Simulation summary

When ZrTiSe4 (P2/m) is calculated with r2SCAN+rVV10, the cell volume is 143.0 Å³ and the number of formula units Z is 1.
When CdMg<sub>2</sub>O<sub>3</sub> (I-4m2, No. 119) is calculated with PET-OMat-S (machine-learned potential), the conventional cell volume is 164.6 Å³ and the number of atoms in the cell is 12.
We ran r2SCAN on Mn<sub>2</sub>Ir (Cmmm, No. 65) and found that its unit cell volume is 165.5 Å³ and its number of atoms in the cell is 12.
When BaLaPt4 (F-43m) is calculated with r2SCAN, the cell volume V (24 atoms) is 492.7 Å³ and the volume per atom is 20.53 Å³.
We ran rVV10 on MnTaMoIr (P4<sub>2</sub>/mmc, No. 131) and found that its unit cell volume (Z = 2) is 124.9 Å³.
When Sr<sub>4</sub>IrAu (P4/mmm, No. 123) is calculated with SevenNet-0 (machine-learned potential), the unit cell volume (6 atoms) is 211.4 Å³.
We ran r2SCAN on La<sub>2</sub>Te (R-3m, No. 166) and found that its unit cell volume (hexagonal axes) is 349.0 Å³ and its number of atoms in the cell is 9.
When VNb<sub>4</sub>N<sub>5</sub> (P-6m2, No. 187) is calculated with LDA, the cell volume (Z = 1) is 100.6 Å³.